Computed values

fcc platinum was studied in PET-MAD-S 1.6 (machine-learned potential), where its unit cell volume equals 61.66 Å³ and its number of atoms in the cell equals 4.

Within PET-OMat-S (machine-learned potential), LaRuCoSi<sub>2</sub> in I-4m2, No. 119 is found to have a volume of the unit cell (10 atoms) of 170.7 Å³ and a volume per atom of 17.07 Å³.

Within r2SCAN+rVV10, KCuH<sub>2</sub> in R-3m, No. 166 is found to have a unit cell volume (hexagonal axes, 12 atoms) of 236.0 Å³.

Within DFT-r2SCAN, Fe<sub>7</sub>Ni in Im-3m, No. 229 is found to have a cell volume V (16 atoms) of 185.0 Å³ and a volume per atom of 11.56 Å³.

carbon in Fmmm, No. 69 was studied in optB88-vdW, where its volume of the unit cell equals 71.49 Å³, its number of atoms in the cell equals 8 and its volume per atom equals 8.936 Å³.

Within DFT-PBEsol, KLaZrRuO6 in F-43m is found to have a volume of the unit cell (Z = 4) of 512.1 Å³.

Cs<sub>2</sub>MgZnTl<sub>2</sub>F<sub>8</sub> in Amm2, No. 38 was studied in DFT-PBEsol, where its unit-cell volume equals 496.7 Å³ and its number of formula units Z equals 2.

AlB2-type VB2 in P6/mmm was studied in DFT-PBE, where its volume of the conventional unit cell equals 23.55 Å³ and its number of atoms in the cell equals 3.

ZrTiSi<sub>2</sub>O<sub>8</sub> in P1, No. 1 was studied in PET-OMat-S (machine-learned potential), where its cell volume equals 261.4 Å³, its number of formula units Z equals 1 and its volume per atom equals 21.78 Å³.

Within DFT-PBE, SrMgO<sub>2</sub> in P4/mmm, No. 123 is found to have a unit cell volume of 57.95 Å³ and a number of atoms in the cell of 4.

Within DFT-r2SCAN, EuFeOsP<sub>2</sub> in I-4m2, No. 119 is found to have a unit cell volume of 172.4 Å³ and a number of atoms in the cell of 10.

Zr<sub>2</sub>PtIr<sub>3</sub>Si<sub>4</sub> in P-4m2, No. 115 was studied in DFT-HSE06, where its unit cell volume (Z = 1) equals 156.2 Å³.

Within DFT-r2SCAN, Ti<sub>3</sub>V in Cmcm, No. 63 is found to have a volume of the conventional unit cell (16 atoms) of 269.6 Å³.

GdRh<sub>3</sub>B<sub>2</sub> in P6/mmm, No. 191 was studied in DFT-PBE, where its volume of the conventional unit cell (6 atoms) equals 80.16 Å³ and its volume per atom equals 13.36 Å³.

Within MACE-MPA-0 (machine-learned potential), orthorhombic dimolybdenum carbide is found to have a cell volume V (12 atoms) of 148.7 Å³.

Within DFT-PBEsol, Ta<sub>3</sub>NbV<sub>2</sub>C<sub>6</sub> in P3m1, No. 156 is found to have a unit cell volume of 123.1 Å³ and a number of atoms in the cell of 12.